DFT results

Q: What does r2SCAN+rVV10 give for tetragonal RhRb2Br2Cl4 (I4/mmm)?
A: The magnetic moment on the rhodium atom is 0.51 μB and the magnetic moment on the bromine atom is 0.09 μB.

Q: What does DFT (r2SCAN) give for W2RhPt2 (C2/m)?
A: The N_5d(E_F) of W in states/(eV·W atom) is 0.81, the N_4d(E_F) of Rh in states/(eV·Rh atom) is 0.83 and the N_5d(E_F) of Pt in states/(eV·Pt atom) is 0.33.

Q: What does DFT (r2SCAN) give for tetragonal MgLu2Ge2 (P4/mbm)?
A: The average interband ε₂ between 800 and 2500 nm is 18.

Task: estimate the DFT (r2SCAN) result for monoclinic SnPtMg4 (C2/c).
Answer: volume-normalised absorption cross-section of a small spherical particle in water over 400–700 nm 14 μm²/μm³ and volume-normalised absorption cross-section of a small spherical particle in water over 700–1350 nm 4.2 μm²/μm³

Q: What does DFT (r2SCAN) give for BaSrAuGe3 (Fmmm)?
A: The mean Bader charge on barium atoms is 1.25 e, the mean Bader charge on strontium atoms is 1.45 e, the mean Bader charge on gold atoms is -1.00 e and the mean Bader charge on germanium atoms is -0.57 e.

Q: What does DFT (r2SCAN) give for orthorhombic Zn5CuSr2 (Cmcm)?
A: The volume-normalised absorption cross-section of a small spherical particle in water over 400–700 nm is 21 μm²/μm³ and the volume-normalised absorption cross-section of a small spherical particle in water over 700–1350 nm is 3.6 μm²/μm³.

Task: estimate the DFT (r2SCAN) result for orthorhombic RhNbP (Pnma).
Answer: modulus of rigidity (G) 89.3 GPa, Young's modulus of elasticity 239 GPa, Poisson ratio 0.34, volumetric mass density 8.85 g cm⁻³, bulk modulus 245 GPa and A^U 0.62

Task: estimate the DFT (r2SCAN) result for Ce3NpO8 (R-3m).
Answer: calculated direct gap E_g^dir 0.33 eV and calculated band gap with SOC 0.23 eV

Task: estimate the r2SCAN with HSE06 band edges result for Si on P's site in HgPbP14 (Pnma) (site 4c at 0.09 0.25 0.39) (remark: further charges may be stable).
Answer: no. of unpaired e⁻ (charge +1) 0.00, no. of unpaired e⁻ (charge 0) 1 and no. of unpaired e⁻ (charge -1) 0.00

Task: estimate the DFT (r2SCAN) result for Ba4Y3LuO10 (Cm) (-1% biaxial strain in the (010) plane).
Answer: total (electronic + ionic) dielectric constant 16.5

Task: estimate the r2SCAN+rVV10 result for orthorhombic Ni2TeS2 (Pmma).
Answer: atomic volume 17.4 Å^3/atom

Task: estimate the PET-MAD-S 1.6 (machine-learned potential) result for monoclinic ordered PbCd0.5Zn0.5Se2 (Pm) (at 0.5 GPa).
Answer: atomic volume 30.9 Å^3/atom

Task: estimate the hybrid DFT (HSE06) result for monoclinic ScCo2KF8 (C2/m).
Answer: calculated band-gap energy 5.32 eV

Q: What does DFT (r2SCAN) give for δ-ZnAu2C4N4 (C2/c)?
A: The vibrational free energy F_vib at T = 50 K is 91 meV atom⁻¹, the vibrational free energy F_vib at T = 100 K is 87 meV atom⁻¹, the vibrational free energy F_vib at T = 200 K is 70 meV atom⁻¹, the vibrational free energy F_vib at T = 298 K is 46 meV atom⁻¹, the vibrational free energy F_vib at T = 600 K is -64 meV atom⁻¹ and the vibrational free energy F_vib at T = 1000 K is -260 meV atom⁻¹.

Task: estimate the DFT (r2SCAN) result for orthorhombic AuV12Si3 (Pmmm).
Answer: 3d-projected electron count per V site in the occupied bands 4.0, occupied V 3d band center relative to the Fermi level -1.58 eV, 5d-projected electron count per Au site in the occupied bands 9.3, occupied Au 5d band center relative to the Fermi level -6.27 eV, 3p-projected electron count per Si site in the occupied bands 3.2 and occupied Si 3p band center relative to the Fermi level -3.60 eV

Q: What does DFT (r2SCAN) give for orthorhombic Al4RhLa (Pmma)?
A: The Drude plasma frequency is 2.15 eV, the RMS Fermi velocity is 3.94 ×10⁵ m/s, the ρλ is 47.3 ×10⁻¹⁶ Ω m², the minimum plasma frequency is 2.03 eV, the maximum plasma frequency is 2.28 eV and the resistivity scaling figure of merit ρλ for the best axis is 45.2 ×10⁻¹⁶ Ω m².

Task: estimate the rVV10 result for trigonal Sn3S2Se4 (P3m1).
Answer: calculated minimum direct band gap 0.562 eV

Q: What does DFT (r2SCAN) give for tetragonal CuFe3Ti4 (P4/mmm)?
A: The L* is 76, the CIE 1976 a* coordinate is 1, the b* value is 2 and the colour coordinate C* (CIELAB) is 2.

Q: What does DFT (r2SCAN) give for hexagonal ZnPdDy (P-62m)?
A: The E_form is -0.79 eV/atom.

Task: estimate the DFT (r2SCAN) result for tetragonal MoV2Nb (P4/mmm).
Answer: net magnetization 0.00 μ_B/atom

Q: What does DFT (r2SCAN) give for tetragonal Ga4ZnCu3Y2 (P-4m2)?
A: The Re ε_r at 633 nm wavelength is -4.3 and the imaginary permittivity ε″ at 633 nm is 8.7.

Task: estimate the PET-OMat-S (machine-learned potential) result for half-Heusler ZnLiAs.
Answer: atomic volume 17.7 Å^3/atom

Q: What does DFT (r2SCAN) give for hexagonal AlZr4C2P (P-6m2)?
A: The L* is 73, the CIE 1976 a* coordinate is 1, the b* value is 0.00 and the colour coordinate C* (CIELAB) is 1.

Q: What does hybrid DFT (HSE06) give for Sn substituting for Ge in Sc4GeN3 (P63/mmc) (25% Sn)?
A: The N(E) within ~0.4 eV of E_F is 0.146 states/eV per atom.